Computed values

When Au6InSb (Pmm2, No. 25) is calculated with DFT-r2SCAN, the cell volume V (8 atoms) is 151.3 Å³.
When Zn2BeO3 (Cc, No. 9) is calculated with r2SCAN+rVV10, the volume of the unit cell (Z = 4) is 234.2 Å³.
We ran DFT-r2SCAN on SnSiO4 (Cmmm) and found that its unit cell volume is 118.6 Å³ and its number of atoms in the cell is 12.
When Na2Zn3(SeO3)4 (C2/c, No. 15) is calculated with DFT-r2SCAN, the volume of the unit cell (Z = 4) is 1193 Å³ and the volume per atom is 14.20 Å³.
We ran DFT-PBEsol on Ir2HgGa (P4/mmm, No. 123) and found that its unit cell volume is 61.28 Å³, its number of formula units Z is 1 and its volume per atom is 15.32 Å³.
We ran r2SCAN+D3(BJ) on Ga4Al4Te3SeS4 (P3m1) and found that its unit-cell volume is 404.9 Å³ and its number of atoms in the cell is 16.
We ran PET-MAD-S 1.6+D3(BJ) (machine-learned potential) on Sr2Ag4Te3S (Amm2) and found that its unit cell volume is 515.8 Å³, its number of formula units Z is 2 and its volume per atom is 25.79 Å³.
When scheelite zirconium germanate is calculated with DFT-PBEsol, the unit-cell volume is 249.7 Å³ and the number of atoms in the cell is 24.
When Sr3GaO (Pm-3m, No. 221) is calculated with MACE-MPA-0 (machine-learned potential), the unit cell volume (Z = 1) is 135.3 Å³.
When Cd2SSe (R-3m) is calculated with MACE-MPA-0 (machine-learned potential), the volume of the conventional unit cell (hexagonal axes) is 267.0 Å³ and the number of atoms in the cell is 12.
When TeI4 (I41/amd) is calculated with DFT-PBE, the unit-cell volume is 4103 Å³, the number of atoms in the cell is 80 and the volume per atom is 51.29 Å³.
We ran DFT (LDA) on γ-titanium aluminide (P4/mmm, No. 123) and found that its cell volume V (2 atoms) is 30.40 Å³.
We ran SG4 on La4Ru4SnGeSi2 (I4mm) and found that its unit cell volume is 522.7 Å³ and its number of formula units Z is 2.
When Cd3Cu3TeS3Se2 (Cm, No. 8) is calculated with DFT-PBEsol, the unit cell volume (Z = 2) is 543.4 Å³ and the volume per atom is 22.64 Å³.
When YCu5S4 (P-1) is calculated with r2SCAN+rVV10, the unit-cell volume (60 atoms) is 989.4 Å³ and the volume per atom is 16.49 Å³.
When alpha-quartz GeO2 (P3121) is calculated with DFT-HSE06, the cell volume is 126.5 Å³ and the number of formula units Z is 3.
When Co3PtGeSi3 (R3, No. 146) is calculated with SevenNet-l3i5 (machine-learned potential), the cell volume (hexagonal axes, 24 atoms) is 291.7 Å³ and the volume per atom is 12.15 Å³.
When TiNbN2 (P-6m2, No. 187) is calculated with PET-OMat-S (machine-learned potential), the cell volume V (Z = 1) is 41.96 Å³.
We ran SevenNet-l3i5+D3(BJ) (machine-learned potential) on LaYO2F2 (P4mm, No. 99) and found that its unit cell volume is 88.91 Å³ and its number of formula units Z is 1.
When HfTaGe (I4/mmm) is calculated with MACE-MPA-0 (machine-learned potential), the volume of the conventional unit cell (12 atoms) is 220.9 Å³.
We ran WC on diamond cubic silicon and found that its unit cell volume (8 atoms) is 160.4 Å³ and its volume per atom is 20.05 Å³.
When Sc2Rh4Cu2B (I4/mmm) is calculated with MACE-MPA-0 (machine-learned potential), the volume of the conventional unit cell is 252.1 Å³, the number of atoms in the cell is 18 and the volume per atom is 14.01 Å³.
When GaIn3AlN5 (R3m, No. 160) is calculated with DFT-HSE06, the volume of the conventional unit cell (hexagonal axes) is 407.9 Å³ and the number of formula units Z is 3.
We ran DFT-HSE06 on AgAl3As2Se2 (P-4m2, No. 115) and found that its unit cell volume is 191.3 Å³ and its number of formula units Z is 1.
When La2Cu2Au3 (C2/m) is calculated with PET-OMAD-S (machine-learned potential), the cell volume V is 282.0 Å³ and the number of atoms in the cell is 14.
When ZrMnSi2 (Immm, No. 71) is calculated with DFT-r2SCAN, the volume of the conventional unit cell (48 atoms) is 711.4 Å³.
When CoPtPd2Si4 (Pm) is calculated with PET-OMat-S (machine-learned potential), the volume of the unit cell (8 atoms) is 114.2 Å³ and the volume per atom is 14.28 Å³.
We ran DFT-HSE06 on Pt4Ni3PdAu4Ga4 (I4mm) and found that its cell volume V (32 atoms) is 464.4 Å³.
When C14 HfMn2 (P63/mmc, No. 194) is calculated with rev-vdW-DF2, the conventional cell volume is 165.2 Å³ and the number of atoms in the cell is 12.
When NbSn (Pnma, No. 62) is calculated with DFT-r2SCAN, the unit cell volume (8 atoms) is 173.2 Å³.
We ran r2SCAN+rVV10 on Ta2CSe2 (P-3m1, No. 164) and found that its cell volume (Z = 1) is 86.40 Å³ and its volume per atom is 17.28 Å³.
We ran DFT-r2SCAN on AuTiF5 (C2) and found that its unit cell volume (28 atoms) is 427.6 Å³ and its volume per atom is 15.27 Å³.